Computed values

compound & symmetry & method & cell volume V [Å³] & number of atoms in the cell \\
\hline
In$_{3}$Te$_{2}$ & C2/m, no. 12 & DFT-LDA & 290.1 & 10 \\